DFT results

NaPbMnH6 (F-43m) was studied in MACE-MPA-0 (machine-learned potential), where its formation enthalpy equals 0.00 eV/atom.

Within DFT-r2SCAN, MgIn₂P₂ (P6₃/mmc) is found to have a formation enthalpy of -0.42 eV/atom.

IrCoCu₂Al₆ (P3m1) was studied in MACE-MPA-0 (machine-learned potential), where its formation enthalpy equals -0.48 eV/atom.

Rb₂N₂F (C2/m) was studied in DFT-r2SCAN, where its formation enthalpy equals -1.24 eV/atom.

NiBeP (F4̄3m) was studied in DFT-r2SCAN, where its formation enthalpy equals -0.44 eV/atom.

Ti3Pt (Pm-3n) was studied in r2SCAN+rVV10, where its formation enthalpy equals -0.70 eV/atom.

Zn₆Ga₅Al (C2/m) was studied in DFT-r2SCAN, where its formation enthalpy equals 0.08 eV/atom.

Within DFT-r2SCAN, Mg₂Sc₃CrS₈ (R3̄m) is found to have a formation enthalpy of -1.84 eV/atom.

Within DFT-r2SCAN, NaLiBe₃O₄ (P1̄) is found to have a formation enthalpy of -2.58 eV/atom.

Within DFT-r2SCAN, BaPt2Si (Pnma) is found to have a formation enthalpy of -0.98 eV/atom.

Zn₂InGaP₂O₂ (Pm) (2/2 superlattice) was studied in DFT-HSE06 (remark: doubtful: it includes the strain energy of another functional's geometry), where its formation enthalpy equals -0.78 eV/atom.

Within DFT-r2SCAN, Mg₃Ir₂ZnSi₂ (P3m1) is found to have a formation enthalpy of -0.61 eV/atom.